With r2SCAN+U, we obtain for Ba3Mn2O6 [I4/mmm] (T/K = 300) a cubic anharmonicity of the forces at classical thermal amplitudes as a percentage of the harmonic term of 18, a 4ph percentage of the scattering rate of heat-carrying modes of 5 and an off-diagonal contribution to lattice thermal conductivity in percent of 10.

With r2SCAN, we obtain for zinc-blende MnSe [F-43m] (T/K = 300) a cubic anharmonicity of the forces at classical thermal amplitudes as a percentage of the harmonic term of 24, a 4ph percentage of the scattering rate of heat-carrying modes of 30 and an off-diagonal contribution to lattice thermal conductivity in percent of 1.

With r2SCAN, we obtain for poitevinite (CuSO4·H2O) (T/K = 300) a cubic anharmonicity of the forces at classical thermal amplitudes as a percentage of the harmonic term of 16.

Calculations on CuMgCr4Se8 [F-43m] (at 300 K) with r2SCAN yield a cubic anharmonicity of the forces at classical thermal amplitudes as a percentage of the harmonic term of 19, a 4ph percentage of the scattering rate of heat-carrying modes of 6 and an off-diagonal contribution to lattice thermal conductivity in percent of 2.